DFT results

According to DFT-r2SCAN, beta-LiAl (Fd3̄m) (at 10 GPa) (remark: doubtful) has a Drude ħω_p (rms average over x, y and z) of 2.570 eV. According to DFT-r2SCAN, Nb₂C (P3̄m1) (at 3 GPa) (remark: doubtful) has a Drude ħω_p (rms average over x, y and z) of 3.189 eV, a ħω_p,ab of 3.093 eV and a ħω_p,c of 3.373 eV. According to DFT-r2SCAN, V2C (P-3m1) (remark: doubtful) has a Drude ħω_p (rms average over x, y and z) of 2.700 eV, a ħω_p,ab of 2.675 eV, a ħω_p,c of 2.748 eV, a ⟨ρλ⟩ (orientational average) of 22.02 10⁻¹⁶ Ω m², a ρ_0λ within the basal plane of 22.45 10⁻¹⁶ Ω m² and a ρ_0 × λ (∥ c) of 21.19 10⁻¹⁶ Ω m². At the DFT-PBEsol level, AgAl (P3m1) shows a Drude ħω_p (rms average over x, y and z) of 6.833 eV, a ħω_p,ab of 6.951 eV, a ħω_p,c of 6.593 eV, a ⟨ρλ⟩ (orientational average) of 11.41 10⁻¹⁶ Ω m², a ρ_0λ within the basal plane of 10.99 10⁻¹⁶ Ω m² and a ρ_0 × λ (∥ c) of 12.37 10⁻¹⁶ Ω m².